First-principles data

Q: What does r2SCAN + SOC give for LaMnRuAs2 in I-4m2, No. 119?
A: The magnetocrystalline anisotropy constant is 0.49 MJ/m³ and the magnetocrystalline anisotropy energy is 0.30 meV per magnetic atom.

Task: estimate the r2SCAN + SOC result for Y2CoAgC in P4/mmm, No. 123.
Answer: magnetocrystalline anisotropy constant 0.30 MJ/m³

Task: estimate the r2SCAN + SOC result for Rh2PdPt9 in P4/mmm, No. 123.
Answer: magnetocrystalline anisotropy constant -0.76 MJ/m³, magnetocrystalline anisotropy energy -0.43 meV per magnetic atom and spin magnetization μ₀M 0.39 T

Q: What does r2SCAN + SOC give for CaMnBi2 in P4/nmm, No. 129?
A: The magnetocrystalline anisotropy constant is 1.84 MJ/m³ and the magnetocrystalline anisotropy energy is 1.3 meV per magnetic atom.

Q: What does r2SCAN + SOC give for FePt2Sn4 in R-3m, No. 166?
A: The magnetocrystalline anisotropy constant is 0.48 MJ/m³ and the magnetocrystalline anisotropy energy is 0.44 meV per magnetic atom.

Task: estimate the r2SCAN + SOC result for CsCrVCl6 in P312, No. 149.
Answer: magnetocrystalline anisotropy constant -0.020 MJ/m³ and spin magnetization μ₀M 0.26 T

Q: What does r2SCAN + SOC give for HfCoNiPt in Pmmm?
A: The magnetocrystalline anisotropy constant is 0.77 MJ/m³, the magnetocrystalline anisotropy energy is 0.27 meV per magnetic atom and the spin magnetization μ₀M is 0.18 T.

Task: estimate the r2SCAN + SOC result for K2MnCr2Se6 in C2/m.
Answer: magnetocrystalline anisotropy constant 0.029 MJ/m³, magnetocrystalline anisotropy energy 0.016 meV per magnetic atom and spin magnetization μ₀M 0.39 T